| Formula | Space group | Functional | Remark | Result |
|---|---|---|---|---|
| RbCd3RhO5 | P2/m | r2SCAN | - | magnetic moment 0.00 μB/formula unit |
| dihydrogen dioxide | P4$_{1}$2$_{1}$2 | r2SCAN+rVV10 | - | net magnetic moment 0.00 μB per formula unit |
| YMnC | P4$_{2}$/mmc | r2SCAN | not the ground state | net magnetic moment 2.91 μB/formula unit |
| Nb$_{4}$C$_{2}$NCl$_{2}$ | P-3m1 | vdW-DF3-opt2 | - | magnetic moment 0.00 μB per formula unit |